Crystal  Symmetry  Case  Method  Remark  Result
wurtzite AlN  P6₃mc, #186  complex of nitrogen-site sulfur and aluminum-site boron  r2SCAN  -  binding energy Eb (isolated defects minus complex) for B_Al⁰ + S_N¹⁺ -> (B_Al-S_N)¹⁺ 1.11 eV
alpha-Al₂O₃  -  complex of aluminum-site yttrium and aluminum-site lanthanum  HSE06  some electrons of La_Al–Y_Al(-2) may be the host's own  binding energy Eb (isolated defects minus complex) for La_Al⁰ + Y_Al⁰ + 2 e⁻ -> (La_Al-Y_Al)²⁻ 0.43 eV
baddeleyite-type HfO₂  -  complex of hafnium-site niobium and hafnium-site barium  HSE06  -  binding energy Eb (isolated defects minus complex) for Ba_Hf²⁻ + Nb_Hf¹⁺ -> (Ba_Hf-Nb_Hf)¹⁻ 0.75 eV; binding energy Eb (isolated defects minus complex) for Ba_Hf²⁻ + Nb_Hf⁰ -> (Ba_Hf-Nb_Hf)²⁻ 0.24 eV; binding energy Eb (isolated defects minus complex) for Ba_Hf²⁻ + Nb_Hf¹⁻ -> (Ba_Hf-Nb_Hf)³⁻ -0.30 eV
quartz (SiO₂)  P3₂21, #154  complex of silicon-site tin and silicon-site phosphorus  HSE06  -  binding energy Eb (isolated defects minus complex) for neutral pair from neutral constituents 1.78 eV
hexagonal La₂O₃  P3̄m1, #164  complex of lanthanum-site strontium and lanthanum-site strontium  HSE06  the host may rearrange around Sr_La–Sr_La(0)  binding energy Eb (isolated defects minus complex) for Sr_La⁰ + Sr_La⁰ -> (Sr_La-Sr_La)⁰ 1.37 eV
diamond cubic Si  Fd-3m  Te on Si's site next to a vacancy of Si  r2SCAN  -  binding energy Eb (isolated defects minus complex) for Te_Si²⁺ + V_Si¹⁻ -> (Te_Si-V_Si)¹⁺ 2.53 eV; binding energy Eb (isolated defects minus complex) for Te_Si¹⁺ + V_Si¹⁻ -> (Te_Si-V_Si)⁰ 2.65 eV
ordered Hf₀.₅Zr₀.₅O₂  Pc, #7  complex of hafnium-site tantalum and hafnium-site aluminum, ordered arrangement of the alloy atoms  PBE0  the host may rearrange around Al_Hf–Ta_Hf(+2); the host may rearrange around Al_Hf(+1)  binding energy Eb (isolated defects minus complex) for Al_Hf¹⁺ + Ta_Hf¹⁺ -> (Al_Hf-Ta_Hf)²⁺ 0.14 eV
beta-Ga₂O₃  C2/m, #12  complex of gallium-site lithium and gallium-site aluminum  r2SCAN  -  binding energy Eb (isolated defects minus complex) for Al_Ga⁰ + Li_Ga¹⁺ -> (Al_Ga-Li_Ga)¹⁺ 0.06 eV; binding energy Eb (isolated defects minus complex) for Al_Ga⁰ + Li_Ga⁰ -> (Al_Ga-Li_Ga)⁰ 0.03 eV; binding energy Eb (isolated defects minus complex) for Al_Ga⁰ + Li_Ga¹⁻ -> (Al_Ga-Li_Ga)¹⁻ 0.02 eV; binding energy Eb (isolated defects minus complex) for Al_Ga⁰ + Li_Ga²⁻ -> (Al_Ga-Li_Ga)²⁻ 0.03 eV
monoclinic ZrO₂  P2₁/c, #14  complex of zirconium-site magnesium and zirconium-site aluminum  r2SCAN  the host may rearrange around Al_Zr–Mg_Zr(0)  binding energy Eb (isolated defects minus complex) for Al_Zr⁰ + Mg_Zr⁰ -> (Al_Zr-Mg_Zr)⁰ 1.04 eV